Calculated properties

Compound	Space group	Case	Method	Remark	Result
Cs₂CdU₃S₈	R3m, No. 160	-	r2SCAN+rVV10	-	distance to the convex hull 43 meV/atom; cohesive energy per atom 4.84 eV per atom; calculated density 4.76 g/cm³; ΔEf with SOC -1.591 eV per atom
Sr2YNbO6	P21/c	-	r2SCAN	-	ε_elec from r2SCAN 4.23
clinohedrite (CaZnSiO₄·H₂O)	-	-	HSE06	-	calculated band-gap energy 5.6 eV
Na₂LiBi	P6₃/mmc, No. 194	-	HSE06	-	calculated minimum direct band gap 0.53 eV; calculated band gap in the presence of spin-orbit coupling 0.00 eV
IrSi	P4/nmm, No. 129	-	HSE06	-	lowest optical-branch frequency at the BZ center (negative for an imaginary mode) 92.15 cm-1
Ag₁₀Si₃S₁₁	P-1, No. 2	S vacancy defect, 2i site at (0.28, 0.16, 0.61)	HSE06	further charges may be stable	(+2/0) defect level above the top of the valence band 0.56 eV; (+2/0) defect level below the bottom of the conduction band 1.45 eV
Zr₄CoNi	I422, No. 97	-	r2SCAN	-	calculated density 7.33 g/cm³
Nd11Ni4In9	Cmmm	-	r2SCAN	-	ρλ product along the least favorable axis 60.7 ×10⁻¹⁶ Ω m²